DFT results

Calculations on Mg4PtSn3 (P4/mmm) with r²SCAN yield a R at λ = 450 nm of 72 %, a R at λ = 550 nm of 80 %, a R at λ = 633 nm of 84 % and a R at λ = 650 nm of 85 %.

Calculations on RbHgSnTe3 (Cmcm) with r²SCAN+rVV10 yield a R at λ = 450 nm of 35 %, a R at λ = 550 nm of 37 %, a R at λ = 633 nm of 34 % and a R at λ = 650 nm of 33 %.

With r²SCAN, we obtain for Sn4Au2Ni (R-3m) a R at λ = 450 nm of 69 %, a R at λ = 550 nm of 68 %, a R at λ = 633 nm of 66 % and a R at λ = 650 nm of 66 %.

Calculations on SrMgPt2Sn (I-4m2) with r²SCAN yield a R at λ = 450 nm of 42 %, a R at λ = 550 nm of 52 %, a R at λ = 633 nm of 61 % and a R at λ = 650 nm of 62 %.